| formula | space group | functional | unit cell volume [Å³] | number of atoms in the cell |
|---|---|---|---|---|
| PbPtPuO6 (lead platinum plutonium oxide) | P-31c | r2SCAN | 269.3 | 18 |